Cs2RbYBr6 (P21/c) by r2SCAN+rVV10 => average Bader volume of Cs 40.7 Å³, average Bader volume of Rb 27.9 Å³, average Bader volume of Y 14.6 Å³, average Bader volume of Br 44.5 Å³
RuIr₃O₈ (Immm) by DFT-r2SCAN => average Bader volume of Ru 10.9 Å³, average Bader volume of Ir 12.0 Å³, average Bader volume of O 10.0 Å³